Calculated properties

PET-MAD-S 1.6 (machine-learned potential) run on HgMg₃O₄ (C2/m) finished: unit-cell volume = 171.5 Å³, number of formula units Z = 2
r2SCAN run on AgBr₂ClGaH₂Si₃ (P1̄) finished: unit cell volume (Z = 2) = 441.8 Å³
PET-OMat-S (machine-learned potential) run on Nb6MoRu (Fmmm) finished: unit-cell volume = 555.9 Å³, number of atoms in the cell = 32
PET-OMAD-S (machine-learned potential) run on Ca2AuN (Cmcm) finished: conventional cell volume (Z = 4) = 305.5 Å³
PBEsol run on Ag₃AuK₄S₈Zr₂ (C2) finished: unit cell volume (36 atoms) = 910.6 Å³
PBEsol run on Cr₅Sc (C2/m) finished: conventional cell volume (Z = 2) = 148.9 Å³
PBEsol run on Pd2Au2Ag3 (C2/m) finished: cell volume V (14 atoms) = 224.8 Å³
PBEsol run on Al₅Ti (Cm) finished: unit cell volume = 192.3 Å³, number of formula units Z = 2
r2SCAN run on BiMg₂O₄ (Fd3̄m) finished: volume of the conventional unit cell (Z = 8) = 689.9 Å³
PBEsol run on La2S3 (Pnma) finished: conventional cell volume (Z = 4) = 482.3 Å³
vdW-DF-cx run on S₄TiW (Cm) finished: cell volume = 215.4 Å³, number of formula units Z = 2
r2SCAN+U run on F₉Ni₂PbRb₃ (P3̄m1) finished: unit-cell volume (15 atoms) = 238.5 Å³
PBE run on antifluorite rubidium telluride (Fm3̄m) finished: unit cell volume (12 atoms) = 635.9 Å³, volume per atom = 52.99 Å³
SevenNet-l3i5 (machine-learned potential) run on TaNbCr4 (F-43m) finished: unit cell volume = 335.6 Å³, number of formula units Z = 4
PBE run on BaPb₂Sr (Pm) finished: unit cell volume = 160.0 Å³, number of formula units Z = 1
HSE06 run on RuSeTe (P2₁3) finished: cell volume V = 235.0 Å³, number of formula units Z = 4
PBEsol run on InBi (indium bismuthide) (Immm) finished: unit cell volume (4 atoms) = 116.1 Å³
r2SCAN run on Ca₂Ga₂InRh₅ (P4/mbm) finished: conventional cell volume = 342.0 Å³, number of atoms in the cell = 20
PBEsol run on Al₄InLu₃O₁₂ (R3) finished: unit cell volume (hexagonal axes) = 605.1 Å³, number of formula units Z = 3, volume per atom = 10.08 Å³
PET-MAD-S 1.6 (machine-learned potential) run on AuGe₂LaPd (P4/nmm) finished: volume of the unit cell (10 atoms) = 200.5 Å³
r2SCAN+rVV10 run on CdO₂Sn (P4mm) finished: unit cell volume = 66.19 Å³, number of atoms in the cell = 4, volume per atom = 16.55 Å³
RPBE run on Na2TaNbO6 (R3) finished: conventional cell volume (hexagonal axes) = 379.6 Å³, number of formula units Z = 3, volume per atom = 12.65 Å³
rVV10 run on PbSSeZn (P6₃mc) finished: volume of the unit cell (Z = 2) = 211.5 Å³
WC run on BaCuLaSe₃ (Cmcm) finished: unit cell volume (24 atoms) = 652.4 Å³